DFT results

(201) Au3Zn surface in Cmce | r²SCAN | r2SCAN molecular adsorption energy of H2O: -0.54 eV